formula  space group  theory  remark  result
Hf$_4$Fe$_3$Ir  P4/mmm  DFT-LDA  another spin order may be lower  net magnetic moment 0.72 μB per formula unit
HgCd2BeTe4  I-42m  r2SCAN+rVV10  -  net moment 0.00 μB per formula unit
Sb$_2$V$_2$O$_7$  Imma  r²SCAN  -  total magnetic moment per formula unit 0.01 μB
ScTi3S6  R-3  r²SCAN  the magnetic order is undecided  magnetic moment 0.00 μB per formula unit